Calculated properties

Crystal; Symmetry; System; Functional; Remark; Result
La6Al2SiS14; P3; electrons; HSE06 + SOC; -; "S at carrier concentration 1e+18 cm⁻³ and T = 900 K -641 μV/K; S at carrier concentration 1e+19 cm⁻³ and T = 900 K -443 μV/K; S at carrier concentration 1e+20 cm⁻³ and T = 900 K -247 μV/K; S at carrier concentration 1e+21 cm⁻³ and T = 900 K -63 μV/K"
monoclinic Ag2 Hg1 Se3 Sn1 Te1; Cm, no. 8; n-type conduction; r²SCAN + SOC; The undoped crystal's own electrons and holes change the coefficient by 10 μV/K or more up to 10¹⁸ per cm³ at 300 K, up to 10¹⁹ at 600 K and up to 10¹⁹ at 900 K, and the second set's often at heavier doping and lower temperature too. Those values hang on the gap, and on giving electrons and holes the same relaxation time. r2SCAN can close a real gap. HSE06 gives these bands a gap of 0.23 eV; "S at carrier concentration 1e+18 cm⁻³ and T = 900 K -50 μV/K; S at carrier concentration 1e+19 cm⁻³ and T = 900 K -75 μV/K; S at carrier concentration 1e+20 cm⁻³ and T = 900 K -117 μV/K"
PbFCl-type CaHCl; P4/nmm, no. 129; valence-band holes; r²SCAN + SOC; The holes are so heavy that they may hop rather than move in bands, which the calculation assumes; "S at carrier concentration 1e+18 cm⁻³ and T = 900 K 815 μV/K; S at carrier concentration 1e+19 cm⁻³ and T = 900 K 617 μV/K; S at carrier concentration 1e+20 cm⁻³ and T = 900 K 418 μV/K; S at carrier concentration 1e+21 cm⁻³ and T = 900 K 217 μV/K"
NaIO3; Pnma; holes; r²SCAN + SOC; -; "S at carrier concentration 1e+18 cm⁻³ and T = 900 K 820 μV/K; S at carrier concentration 1e+19 cm⁻³ and T = 900 K 622 μV/K; S at carrier concentration 1e+20 cm⁻³ and T = 900 K 424 μV/K; S at carrier concentration 1e+21 cm⁻³ and T = 900 K 232 μV/K"
hexagonal As1 Na3; P6_3/mmc, no. 194; n-type conduction; HSE06 + SOC; -; "S at carrier concentration 1e+18 cm⁻³ and T = 900 K -311 μV/K; S at carrier concentration 1e+19 cm⁻³ and T = 900 K -169 μV/K"
rhombohedral F2 H1 Li1; R-3m, no. 166; valence-band holes; r²SCAN + SOC; The holes are so heavy that they may hop rather than move in bands, which the calculation assumes; "S at carrier concentration 1e+18 cm⁻³ and T = 900 K 949 μV/K; S at carrier concentration 1e+19 cm⁻³ and T = 900 K 751 μV/K; S at carrier concentration 1e+20 cm⁻³ and T = 900 K 552 μV/K; S at carrier concentration 1e+21 cm⁻³ and T = 900 K 355 μV/K"
cubic Na1 O4 Pt3; Pm-3n, no. 223; n-type conduction; r²SCAN + SOC; The undoped crystal's own electrons and holes change the coefficient by 10 μV/K or more up to 10²¹ per cm³ at 300 K, up to 10²¹ at 600 K and up to 10²¹ at 900 K, and the second set's often at heavier doping and lower temperature too. Those values, of which some even have their sign reversed, hang on the overlap, and on giving electrons and holes the same relaxation time. r2SCAN can close a real gap; "S at carrier concentration 1e+18 cm⁻³ and T = 900 K 11 μV/K; S at carrier concentration 1e+19 cm⁻³ and T = 900 K 11 μV/K; S at carrier concentration 1e+20 cm⁻³ and T = 900 K 11 μV/K; S at carrier concentration 1e+21 cm⁻³ and T = 900 K 17 μV/K"
orthorhombic O5 Si1 Y2; Pnma, no. 62; valence-band holes; HSE06 + SOC; -; "S at carrier concentration 1e+18 cm⁻³ and T = 900 K 820 μV/K; S at carrier concentration 1e+19 cm⁻³ and T = 900 K 622 μV/K; S at carrier concentration 1e+20 cm⁻³ and T = 900 K 423 μV/K; S at carrier concentration 1e+21 cm⁻³ and T = 900 K 221 μV/K"
orthorhombic In1 Mg2 N4 V1; Pmn2_1, no. 31; valence-band holes; HSE06 + SOC; -; "S at carrier concentration 1e+18 cm⁻³ and T = 900 K 802 μV/K; S at carrier concentration 1e+19 cm⁻³ and T = 900 K 603 μV/K; S at carrier concentration 1e+20 cm⁻³ and T = 900 K 406 μV/K; S at carrier concentration 1e+21 cm⁻³ and T = 900 K 216 μV/K"
tetragonal As4 In2 Mg1 Sn1; I-42m, no. 121; n-type conduction; HSE06 + SOC; -; "S at carrier concentration 1e+18 cm⁻³ and T = 900 K -301 μV/K; S at carrier concentration 1e+19 cm⁻³ and T = 900 K -136 μV/K"
tetragonal B1 P1 Se4; I-4, no. 82; n-type conduction; r²SCAN + SOC; -; "S at carrier concentration 1e+18 cm⁻³ and T = 900 K -639 μV/K; S at carrier concentration 1e+19 cm⁻³ and T = 900 K -441 μV/K; S at carrier concentration 1e+20 cm⁻³ and T = 900 K -246 μV/K; S at carrier concentration 1e+21 cm⁻³ and T = 900 K -83 μV/K"
monoclinic F3 O2 Re1; P2_1/c, no. 14; n-type conduction; HSE06 + SOC; The electrons are so heavy that they may hop rather than move in bands, which the calculation assumes; "S at carrier concentration 1e+18 cm⁻³ and T = 900 K -867 μV/K; S at carrier concentration 1e+19 cm⁻³ and T = 900 K -669 μV/K; S at carrier concentration 1e+20 cm⁻³ and T = 900 K -470 μV/K; S at carrier concentration 1e+21 cm⁻³ and T = 900 K -271 μV/K"
rhombohedral In1 Na1 S2; R-3m, no. 166; valence-band holes; r²SCAN + SOC; -; "S at carrier concentration 1e+18 cm⁻³ and T = 900 K 834 μV/K; S at carrier concentration 1e+19 cm⁻³ and T = 900 K 636 μV/K; S at carrier concentration 1e+20 cm⁻³ and T = 900 K 438 μV/K; S at carrier concentration 1e+21 cm⁻³ and T = 900 K 244 μV/K"
orthorhombic Li4 Sb4 Sr3; Immm, no. 71; n-type conduction; r²SCAN + SOC; The undoped crystal's own electrons and holes change the coefficient by 10 μV/K or more up to 10²⁰ per cm³ at 300 K, up to 10²⁰ at 600 K and up to 10²⁰ at 900 K, and the second set's often at heavier doping and lower temperature too. Those values hang on the overlap, and on giving electrons and holes the same relaxation time. r2SCAN can close a real gap. HSE06 gives these bands no gap; "S at carrier concentration 1e+18 cm⁻³ and T = 900 K -10 μV/K; S at carrier concentration 1e+19 cm⁻³ and T = 900 K -11 μV/K; S at carrier concentration 1e+20 cm⁻³ and T = 900 K -18 μV/K; S at carrier concentration 1e+21 cm⁻³ and T = 900 K -38 μV/K"
P-Cu2WS4; -; n-type conduction; r²SCAN + SOC; -; "S at carrier concentration 1e+18 cm⁻³ and T = 900 K -724 μV/K; S at carrier concentration 1e+19 cm⁻³ and T = 900 K -530 μV/K; S at carrier concentration 1e+20 cm⁻³ and T = 900 K -334 μV/K; S at carrier concentration 1e+21 cm⁻³ and T = 900 K -152 μV/K"
15R-SiC; -; valence-band holes; HSE06 + SOC; -; "S at carrier concentration 1e+18 cm⁻³ and T = 900 K 734 μV/K; S at carrier concentration 1e+19 cm⁻³ and T = 900 K 536 μV/K; S at carrier concentration 1e+20 cm⁻³ and T = 900 K 339 μV/K; S at carrier concentration 1e+21 cm⁻³ and T = 900 K 152 μV/K"
rhombohedral Al2 C1 O1; R-3m, no. 166; valence-band holes; r²SCAN + SOC; The undoped crystal's own electrons and holes change the coefficient by 10 μV/K or more up to 10¹⁸ per cm³ at 900 K, and the second set's often at heavier doping and lower temperature too. Those values hang on the gap, and on giving electrons and holes the same relaxation time. r2SCAN usually makes a gap too narrow. HSE06 gives these bands a gap of 1.76 eV; "S at carrier concentration 1e+18 cm⁻³ and T = 900 K 695 μV/K; S at carrier concentration 1e+19 cm⁻³ and T = 900 K 507 μV/K; S at carrier concentration 1e+20 cm⁻³ and T = 900 K 308 μV/K; S at carrier concentration 1e+21 cm⁻³ and T = 900 K 114 μV/K"
cubic Ba2 Nb1 O6 Sm1; Fm-3m, no. 225; valence-band holes; HSE06; -; "S at carrier concentration 1e+18 cm⁻³ and T = 900 K 871 μV/K; S at carrier concentration 1e+19 cm⁻³ and T = 900 K 672 μV/K; S at carrier concentration 1e+20 cm⁻³ and T = 900 K 474 μV/K; S at carrier concentration 1e+21 cm⁻³ and T = 900 K 278 μV/K"
Al2O3; C2/m; holes; r²SCAN + SOC; -; "S at carrier concentration 1e+18 cm⁻³ and T = 900 K 792 μV/K; S at carrier concentration 1e+19 cm⁻³ and T = 900 K 593 μV/K; S at carrier concentration 1e+20 cm⁻³ and T = 900 K 394 μV/K; S at carrier concentration 1e+21 cm⁻³ and T = 900 K 190 μV/K"
triclinic As2 S1 Te2; P-1, no. 2; valence-band holes; r²SCAN + SOC; The undoped crystal's own electrons and holes change the coefficient by 10 μV/K or more up to 10¹⁹ per cm³ at 600 K and up to 10²⁰ at 900 K, and the second set's often at heavier doping and lower temperature too. Those values, of which some even have their sign reversed, hang on the gap, and on giving electrons and holes the same relaxation time. r2SCAN usually makes a gap too narrow. HSE06 gives these bands a gap of 0.74 eV; "S at carrier concentration 1e+18 cm⁻³ and T = 900 K -200 μV/K; S at carrier concentration 1e+19 cm⁻³ and T = 900 K -67 μV/K; S at carrier concentration 1e+20 cm⁻³ and T = 900 K 249 μV/K; S at carrier concentration 1e+21 cm⁻³ and T = 900 K 113 μV/K"
SrGaAs; Pnma; electrons; r²SCAN + SOC; The undoped crystal's own electrons and holes change the coefficient by 10 μV/K or more up to 10²⁰ per cm³ at 300 K, up to 10²⁰ at 600 K and up to 10²⁰ at 900 K, and the second set's often at heavier doping and lower temperature too. Those values, of which some even have their sign reversed, hang on the overlap, and on giving electrons and holes the same relaxation time. r2SCAN can close a real gap. HSE06 gives these bands no gap; "S at carrier concentration 1e+18 cm⁻³ and T = 900 K 6 μV/K; S at carrier concentration 1e+19 cm⁻³ and T = 900 K 3 μV/K; S at carrier concentration 1e+20 cm⁻³ and T = 900 K -28 μV/K; S at carrier concentration 1e+21 cm⁻³ and T = 900 K -90 μV/K"
MgZn2F6; P42/mnm; electrons; HSE06 + SOC; -; "S at carrier concentration 1e+18 cm⁻³ and T = 900 K -546 μV/K; S at carrier concentration 1e+19 cm⁻³ and T = 900 K -349 μV/K; S at carrier concentration 1e+20 cm⁻³ and T = 900 K -165 μV/K"
triclinic C6H6KNaO7; P-1, no. 2; n-type conduction; HSE06 + SOC; The electrons are so heavy that they may hop rather than move in bands, which the calculation assumes; "S at carrier concentration 1e+18 cm⁻³ and T = 900 K -799 μV/K; S at carrier concentration 1e+19 cm⁻³ and T = 900 K -600 μV/K; S at carrier concentration 1e+20 cm⁻³ and T = 900 K -402 μV/K; S at carrier concentration 1e+21 cm⁻³ and T = 900 K -205 μV/K"
monoclinic O6 Pt2 Sr3; C2/c, no. 15; n-type conduction; r²SCAN + SOC; The electrons are so heavy that they may hop rather than move in bands, which the calculation assumes; "S at carrier concentration 1e+18 cm⁻³ and T = 900 K -832 μV/K; S at carrier concentration 1e+19 cm⁻³ and T = 900 K -634 μV/K; S at carrier concentration 1e+20 cm⁻³ and T = 900 K -435 μV/K; S at carrier concentration 1e+21 cm⁻³ and T = 900 K -235 μV/K"